Computed values

DFT (r2SCAN) predicts that Hf2ReRh (Fm-3m) has a mean atoms-in-molecules (AIM) charge on Hf of 1.58 e, a mean atoms-in-molecules (AIM) charge on Re of -1.72 e and a mean atoms-in-molecules (AIM) charge on Rh of -1.43 e.